Computed values

Formula, Space group, Method, Remark, Result
MnNiSn, #194, PET-OMat-S (machine-learned potential), without LO-TO splitting, top optical phonon 233 cm⁻¹
Ho6Cu16Al7, Fm-3m, DFT (r2SCAN), 4f levels left out, calculated band gap 0.00 eV
HfTiSb, #129, DFT (PBEsol), without LO-TO splitting, top optical phonon 318 cm⁻¹
ScAl3, R-3m, hybrid DFT (HSE06), -, calculated band gap 0.00 eV